Simulation summary

When LaCo<sub>4</sub>B (P6/mmm) is calculated with DFT (r2SCAN), the total spin moment is 4.3 μB per formula unit. When KLi<sub>2</sub>NiO<sub>2</sub> (I4/mmm) is calculated with DFT-PBEsol (remark: another spin order may be lower), the magnetic moment is 1.00 μB/formula unit. When RhBi<sub>2</sub> (I4/mcm) is calculated with DFT-PBE, the total spin moment is 0.00 μB per formula unit. When HgAsO<sub>3</sub> (P-31m) is calculated with r2SCAN+rVV10, the magnetic moment is 0.00 μB/formula unit. We ran LAK on VAlO<sub>3</sub> (R-3) (remark: other calculations of this phase find no net moment) and found that its total magnetic moment is 2.0 μB/formula unit. When Ag<sub>8</sub>Pd(BC<sub>4</sub>N<sub>4</sub>)<sub>7</sub>(CN)<sub>4</sub> (P1) is calculated with DFT (r2SCAN) (remark: the magnetic order is undecided), the magnetic moment is 1.00 μB/formula unit. When SrMnO<sub>2</sub> (P2<sub>1</sub>/c) is calculated with r2SCAN+U, the net magnetic moment is 0.00 μB/formula unit. We ran DFT (LDA) on KFe<sub>2</sub>S<sub>2</sub> (I4/mmm) and found that its magnetic moment per formula unit is 0.00 μB. When Ag5AsS4 (Cmc21) is calculated with DFT-PBE, the magnetic moment is 0.00 μB/formula unit. We ran r2SCAN+rVV10 on LuAlCl<sub>6</sub> (Pnn2) and found that its net moment is 0.00 μB/formula unit. We ran r2SCAN+rVV10 on In<sub>3</sub>P<sub>2</sub>SCl (Pmn2<sub>1</sub>) and found that its magnetic moment is 0.00 μB/formula unit. We ran DFT (r2SCAN) on Sr<sub>3</sub>P<sub>2</sub>O (P4/mbm) and found that its net magnetic moment is 0.00 μB/formula unit.